Computed values

formula & symmetry & theory & remark & result \\
\hline
Mo1 O6 W1 & #123 & DFT (PBEsol) & - & unit-cell volume 108.9 Å³; number of atoms in the cell 8; volume per atom 13.62 Å³ \\
Mg2 Sc1 Zn1 & #216 & r2SCAN meta-GGA & - & unit-cell volume 313.3 Å³; number of atoms in the cell 16; volume per atom 19.58 Å³ \\
Cu4 Ni1 Zn1 & #65 & r2SCAN meta-GGA & - & unit-cell volume (12 atoms) 138.0 Å³; volume per atom 11.50 Å³ \\
Ba(O2)2 & C2/c & r2SCAN meta-GGA & - & unit-cell volume (20 atoms) 289.0 Å³ \\
Ge2 O3 Sn1 & #123 & SevenNet-0 (machine-learned potential) & doubtful: it relaxed to a cell whose proportions differ from the given one's by over 8% & unit-cell volume 163.0 Å³; number of atoms in the cell 12 \\
Be1 Mg3 S3 Te1 & #38 & PET-OMAD-S+D3(BJ) (machine-learned potential) & - & unit-cell volume (16 atoms) 348.9 Å³ \\
Cs1 I5 Mg1 Rb2 & #71 & DFT (PBEsol) & - & unit-cell volume 807.9 Å³; number of atoms in the cell 18 \\
Fe1 Pt2 & #141 & r2SCAN meta-GGA & - & unit-cell volume (24 atoms) 346.6 Å³; volume per atom 14.44 Å³ \\
Pd3 Se5 Te1 & #146 & MACE-MPA-0 (machine-learned potential) & - & unit-cell volume (hexagonal axes) 580.9 Å³; number of formula units Z 3; volume per atom 21.52 Å³ \\
beta-LiSn & - & optB88-vdW & - & unit-cell volume 525.1 Å³; number of formula units Z 12; volume per atom 21.88 Å³ \\
Cs2 H6 Pt1 & #225 & HSE06 hybrid DFT & - & unit-cell volume 729.6 Å³; number of atoms in the cell 36 \\
I2 O4 Pb3 Te1 & #38 & SevenNet-0 (machine-learned potential) & - & unit-cell volume 471.5 Å³; number of formula units Z 2 \\
Mg2 Mn1 O6 W1 & #14 & r2SCAN meta-GGA & - & unit-cell volume 211.8 Å³; number of atoms in the cell 20; volume per atom 10.59 Å³ \\
Mo1 N3 Ti1 V1 & #156 & MACE-MPA-0 (machine-learned potential) & - & unit-cell volume 57.42 Å³; number of formula units Z 1 \\
Fe1 O6 Sn2 Ta1 & #225 & SevenNet-l3i5 (machine-learned potential) & not the ground state & unit-cell volume 517.5 Å³; number of formula units Z 4; volume per atom 12.94 Å³ \\
Ga1 P1 Sr1 & #129 & DFT-LDA & - & unit-cell volume 151.8 Å³; number of atoms in the cell 6; volume per atom 25.29 Å³ \\
B2 Cr1 Re2 W1 & #42 & r2SCAN meta-GGA & - & unit-cell volume 270.0 Å³; number of formula units Z 4 \\
C1 Ge1 Sn2 & #115 & DFT (PBEsol) & - & unit-cell volume (Z = 2) 172.6 Å³ \\
F16 Te1 W3 & #1 & r²SCAN+rVV10 & - & unit-cell volume 317.0 Å³; number of atoms in the cell 20 \\
Al5 Ni1 & #123 & r²SCAN+rVV10 & - & unit-cell volume (6 atoms) 86.89 Å³ \\
O8 Ta1 Ti2 V1 & #25 & DFT (PBEsol) & - & unit-cell volume 205.4 Å³; number of formula units Z 1; volume per atom 17.12 Å³ \\
Ba2 Se6 Ti1 Zr1 & #225 & BLYP & - & unit-cell volume (40 atoms) 1169 Å³ \\
K1 Sb2 & #227 & r2SCAN meta-GGA & - & unit-cell volume 763.9 Å³; number of formula units Z 8; volume per atom 31.83 Å³ \\
C1 N5 Nb2 Ti4 & #164 & DFT (PBEsol) & - & unit-cell volume (12 atoms) 117.8 Å³; volume per atom 9.820 Å³ \\
SrB8O7N4 & P1 & r2SCAN meta-GGA & - & unit-cell volume 211.8 Å³; number of atoms in the cell 20 \\
FeNi5 & P2/m & DFT (PBEsol) & - & unit-cell volume (6 atoms) 63.03 Å³ \\
Pd1 Pt2 Ru1 & #123 & r2SCAN meta-GGA & - & unit-cell volume 58.88 Å³; number of atoms in the cell 4 \\
B1 O3 Yb1 & #167 & r2SCAN meta-GGA & - & unit-cell volume (hexagonal axes) 335.2 Å³; number of formula units Z 6; volume per atom 11.17 Å³ \\
Se6 Sn7 Te1 & #12 & r2SCAN meta-GGA & - & unit-cell volume (Z = 2) 783.3 Å³ \\
La1 O6 Rh2 & #162 & r2SCAN meta-GGA & - & unit-cell volume (Z = 1) 120.0 Å³ \\
ZrTiN2 & R-3m & r2SCAN meta-GGA & - & unit-cell volume (hexagonal axes, 12 atoms) 129.4 Å³ \\
Cu1 F9 Li7 & #42 & r2SCAN meta-GGA & - & unit-cell volume (Z = 4) 597.0 Å³ \\